First-principles data

La4PdCu3 (Pmm2) by DFT (r2SCAN) => bulk modulus 53 GPa
DyFe4Al8 (I4/mmm) by DFT (r2SCAN) => reflectance at 450 nm 47 %, reflectance at 550 nm 46 %, reflectance at 633 nm 52 %, reflectance at 650 nm 53 %
LaInOSe2 (Aem2) by DFT (r2SCAN) => V/N 23.2 Å³ per atom
Cr5B4 (Immm) by DFT (r2SCAN) => largest atom-resolved magnetic moment 1.74 Bohr magnetons, net magnetization 0.06 T, absolute spin polarisation at the Fermi level 13 %
La2BiO2 (I4/mmm), +1.6% biaxial strain in the (001) plane, other dimensions held by SevenNet-l3i5 (machine-learned potential) => lowest zone-centre optic mode frequency (negative when imaginary) 45.44 1/cm
CaRhAl5 (P4/mmm), Ga atom occupying an Al lattice site (Ga(Al)) (12-fold site), 1 in 20 by r²SCAN+SOC (remark: doubtful) => density of states within about 0.4 eV of the Fermi energy 0.327 states/eV per atom
CCl3F3Si (C2/m) by DFT (LDA) => effective mass of electrons 2.33 mₑ
SrZr0.375Sn0.625O3 (Pnma), random solid solution by DFT (r2SCAN) => formation energy per atom -2.91 eV/atom
Be2AlVO6 (C2) by DFT (r2SCAN) => bulk modulus 195 GPa
Ba2Ga (I4/mmm) by r²SCAN+rVV10 => interband imaginary permittivity ε″ at 3 eV 5.2, interband imaginary permittivity ε″ at 5 eV 2.6
Cs3AmF8 (I4/mmm) by DFT (r2SCAN) => formation energy per atom -3.11 eV/atom
CdSiN2 (I-42d), at 600 K by DFT (r2SCAN) => median phonon MFP for thermal transport 98 nm, v_median of heat-carrying phonons 3.8 km/s, median heat-carrier lifetime 24 ps
φ-AgIn2 by DFT (r2SCAN) => bulk modulus 61 GPa
Fe(BF4)2 (ferrous tetrafluoroborate) (C2/m) by r²SCAN+U+rVV10 (remark: without LO-TO splitting) => highest-frequency Γ mode without LO–TO splitting 1229 1/cm
MgS (magnesium sulfide) (P42/mnm) by hybrid DFT (HSE06) => elastic stiffness constant C44 17.85 GPa, Hill-averaged Poisson ratio 0.377
La2YPt4Ga3 (P-4m2) by DFT (r2SCAN) => density of states at the Fermi energy 0.58 per eV per atom
PtO(PO4) (C2/c) by DFT (r2SCAN) => width of the hyperbolic frequency range 0.26 eV, interband ε2 averaged over 800–2500 nm 5.7
KNa3Al4Si4O16 (P63) by DFT (r2SCAN) => hole effective mass along [001] 3.5 mₑ
Rb2ReBr4F2 (C2/m) by r²SCAN+rVV10 => electron effective mass along the b axis 9.2 mₑ, electron mass 3° off the c-axis 12 mₑ
TlSn2Br5 (I4/mcm), electrons by HSE06+SOC => maximum PF/τ at room temperature 7.4 ×10¹⁰ W/(m K² s), maximum PF/τ at 600 K 19 ×10¹⁰ W/(m K² s), maximum PF/τ at 900 K 33 ×10¹⁰ W/(m K² s)
Na2AlNiO4 (P2/m), at 2 GPa by DFT (r2SCAN) (remark: not the ground state) => longest Ni–neighbour distance in the first coordination sphere 2.013 Å, (V − V0)/V0 -1.342 %
ZrTa2Fe3 (P4/mmm), spins ferromagnetic by DFT (r2SCAN) => formation energy per atom -0.04 eV/atom
hexagonal ZnO (11-20)/orthorhombic Ta3N5 (001) interface, lattice match 2 by r²SCAN+rVV10 => work of separation 1.59 J m⁻², shortest interatomic distance across the interface 1.97 Å, interface dipole barrier 0.489 eV
ZnGa4Se5 (P-3m1) by HSE06+D3 (remark: without LO-TO splitting) => highest-frequency Γ mode without LO–TO splitting 312 1/cm